DFT results

| formula | theory | result |
|---|---|---|
| Fm-3m CaO(100) on Pnma Ca2SiO4(100) | r2SCAN+rVV10 with HSE06 band edges | valence offset (film less substrate) 0.998 eV; conduction offset (film less substrate) 0.380 eV |
| P4₁2₁2 SiO₂ (100)/F4̄3m GaSb (110) heterojunction | r2SCAN+rVV10 with HSE06 band edges | valence offset (film less substrate) -4.03 eV; conduction offset (film less substrate) 2.91 eV |
| R3̄c AlF₃ (011̄2)/P4₂/mcm AgTaF₆ (001) heterojunction | r2SCAN+rVV10 with HSE06 band edges | valence offset (film less substrate) -3.40 eV; conduction offset (film less substrate) 2.15 eV |
| P3̄m1 Ge₂As₂Te₅ (0001)/Pm3̄m BaSnO₃ (100) heterojunction | r2SCAN+rVV10 with HSE06 band edges | valence offset (film less substrate) 1.61 eV; conduction offset (film less substrate) -0.52 eV |
| F4̄3m ZnTe (110)/I4̄2d CuAlTe₂ (110) heterojunction | r2SCAN+rVV10 | valence offset (film less substrate) -0.39 eV |
| Fm3̄m PbS (100)/F4̄3m InAs (100) heterojunction | r2SCAN+rVV10 with HSE06 band edges | valence offset (film less substrate) -0.254 eV; conduction offset (film less substrate) -0.102 eV |
| Pnma YScO3(100) on F-43m GaN(110) | r2SCAN+rVV10 with HSE06 band edges | valence offset (film less substrate) -1.53 eV; conduction offset (film less substrate) 1.77 eV |
| Fm-3m Rb2TeCl6(111) on P63mc InN(0001)A | r2SCAN+rVV10 with HSE06 band edges | valence offset (film less substrate) -1.80 eV; conduction offset (film less substrate) 0.59 eV |